DFT results

BaMg₆Cu₂Au₂ (space group Amm2) by DFT (PBEsol) => volume of the unit cell 454.7 Å³, number of atoms in the cell 22
SiGeC₂ (space group P4̄m2) by r2SCAN+D3(BJ) => volume of the unit cell 44.23 Å³, number of formula units Z 1
Ba₃SrO₄ (space group Cmmm) by HSE06 hybrid DFT => volume of the unit cell 322.4 Å³, number of formula units Z 2
RbAgGe2 (space group P4/mmm) by SevenNet-0 (machine-learned potential) (remark: doubtful: it relaxed to a cell whose proportions differ from the given one's by over 8%) => volume of the unit cell (Z = 1) 165.3 Å³
strontium peroxide (space group I4/mmm) by MACE-MPA-0 (machine-learned potential) => volume of the unit cell (Z = 2) 88.54 Å³
Ti₄C₂GeAl (space group P6̄m2) by r2SCAN meta-GGA => volume of the unit cell 108.6 Å³, number of formula units Z 1
WNbS3Se (space group Cm) by GFN1-xTB (tight binding) => volume of the unit cell (Z = 4) 397.6 Å³, volume per atom 16.57 Å³
K₂Ba₂Cu₃F₁₂ (space group C2/m) by DFT (PBE) => volume of the unit cell (Z = 2) 599.6 Å³, volume per atom 15.78 Å³
VRu₃Ir₂ (space group Cmcm) by r2SCAN meta-GGA => volume of the unit cell (48 atoms) 653.3 Å³
C₄H₄I₂HgN₂ (space group C2/c) by rVV10 => volume of the unit cell (Z = 4) 869.0 Å³
NbTcSi (space group P-62m) by r2SCAN meta-GGA => volume of the unit cell (Z = 3) 132.8 Å³, volume per atom 14.75 Å³
Rb₆ScS₄ (space group P6₃mc) by r2SCAN+rVV10 => volume of the unit cell 763.2 Å³, number of atoms in the cell 22, volume per atom 34.69 Å³
benzene chromium tricarbonyl (space group P2₁/m) by r2SCAN+D3(BJ) => volume of the unit cell (38 atoms) 407.9 Å³
Sc2NbB6 (space group P6/mmm) by r2SCAN meta-GGA => volume of the unit cell 86.81 Å³, number of formula units Z 1
ZrNi₄Zn (space group F4̄3m) by r2SCAN meta-GGA => volume of the unit cell (Z = 4) 302.4 Å³
ScInH₂F₂ (space group R3m) by vdW-DF-cx => volume of the unit cell (hexagonal axes) 281.1 Å³, number of formula units Z 3, volume per atom 15.62 Å³